Ru4Ga3Ge [Pmmm, No. 47] by r²SCAN => 4d orbital population per Ru atom (occupied states) 7.5, ruthenium 4d band centre (filled states only, Fermi level at zero) -2.17 eV, 4s orbital population per Ga atom (occupied states) 0.9, gallium 4s band centre (filled states only, Fermi level at zero) -7.53 eV, 4p orbital population per Ga atom (occupied states) 2.0, gallium 4p band centre (filled states only, Fermi level at zero) -4.08 eV
Sr4Pt3Si [Pmm2, No. 25] by r²SCAN => 5d orbital population per Pt atom (occupied states) 9.4, platinum 5d band centre (filled states only, Fermi level at zero) -2.80 eV, 3p orbital population per Si atom (occupied states) 3.6, silicon 3p band centre (filled states only, Fermi level at zero) -2.32 eV
Sn2TeAt2 [R-3m, No. 166] by r²SCAN+rVV10 => 5s orbital population per Sn atom (occupied states) 1.9, mean energy of the filled tin 5s states measured from the valence band edge -6.31 eV, 5p orbital population per Sn atom (occupied states) 1.9, 5s orbital population per Te atom (occupied states) 1.8, mean energy of the filled tellurium 5s states measured from the valence band edge -11.45 eV, 5p orbital population per Te atom (occupied states) 4.4
SrMo3O6(PO4)2 [P21/m, No. 11] by r²SCAN+U => 4d orbital population per Mo atom (occupied states) 3.5, mean energy of the filled molybdenum 4d states measured from the valence band edge -4.99 eV, 3p orbital population per P atom (occupied states) 1.0, mean energy of the filled phosphorus 3p states measured from the valence band edge -6.69 eV, 2p orbital population per O atom (occupied states) 4.9, mean energy of the filled oxygen 2p states measured from the valence band edge -4.04 eV
Ga6Al7 [C2/m] by r²SCAN => 4s orbital population per Ga atom (occupied states) 1.2, gallium 4s band centre (filled states only, Fermi level at zero) -5.21 eV, 4p orbital population per Ga atom (occupied states) 1.9, gallium 4p band centre (filled states only, Fermi level at zero) -3.89 eV, 3p orbital population per Al atom (occupied states) 2.0, aluminum 3p band centre (filled states only, Fermi level at zero) -4.70 eV
Ho2Zn(SO4)2(TeO3)2 [P-1] by r²SCAN => 5d orbital population per Ho atom (occupied states) 1.1, mean energy of the filled holmium 5d states measured from the valence band edge -3.62 eV, 3d orbital population per Zn atom (occupied states) 9.9, mean energy of the filled zinc 3d states measured from the valence band edge -3.97 eV, 5s orbital population per Te atom (occupied states) 1.3, mean energy of the filled tellurium 5s states measured from the valence band edge -7.77 eV
AgAl2OCl5 [Pbca, No. 61] by r²SCAN => 4d orbital population per Ag atom (occupied states) 9.9, mean energy of the filled silver 4d states measured from the valence band edge -1.38 eV, 3p orbital population per Al atom (occupied states) 0.8, mean energy of the filled aluminum 3p states measured from the valence band edge -3.76 eV, 2p orbital population per O atom (occupied states) 5.2, mean energy of the filled oxygen 2p states measured from the valence band edge -4.54 eV
SmIr4B4 [P42/n, No. 86] by r²SCAN => 5d orbital population per Sm atom (occupied states) 2.0, samarium 5d band centre (filled states only, Fermi level at zero) -3.44 eV, 5d orbital population per Ir atom (occupied states) 7.8, iridium 5d band centre (filled states only, Fermi level at zero) -4.08 eV, 2p orbital population per B atom (occupied states) 2.5, boron 2p band centre (filled states only, Fermi level at zero) -5.38 eV
BiMg2ZrO6 [R3] by r²SCAN => 6s orbital population per Bi atom (occupied states) 1.5, mean energy of the filled bismuth 6s states measured from the valence band edge -8.73 eV, 6p orbital population per Bi atom (occupied states) 1.2, mean energy of the filled bismuth 6p states measured from the valence band edge -4.74 eV, 4d orbital population per Zr atom (occupied states) 1.8, mean energy of the filled zirconium 4d states measured from the valence band edge -4.01 eV
Ba5Ge2Bi [I4/mcm] by r²SCAN => 5p orbital population per Ba atom (occupied states) 6.0, barium 5p band centre (filled states only, Fermi level at zero) -14.44 eV, 4s orbital population per Ge atom (occupied states) 1.7, germanium 4s band centre (filled states only, Fermi level at zero) -7.67 eV, 4p orbital population per Ge atom (occupied states) 4.0, germanium 4p band centre (filled states only, Fermi level at zero) -1.47 eV
LiCaPaS4 [Imma] by r²SCAN+rVV10 => 6d orbital population per Pa atom (occupied states) 2.7, 5f orbital population per Pa atom (occupied states) 1.6, mean energy of the filled protactinium 5f states measured from the valence band edge -1.05 eV, 3p orbital population per S atom (occupied states) 4.7, mean energy of the filled sulfur 3p states measured from the valence band edge -1.50 eV
MgZr3Mn2 [P4/mmm, No. 123] by r²SCAN => 4d orbital population per Zr atom (occupied states) 3.4, zirconium 4d band centre (filled states only, Fermi level at zero) -1.62 eV, 3d orbital population per Mn atom (occupied states) 5.5, manganese 3d band centre (filled states only, Fermi level at zero) -2.93 eV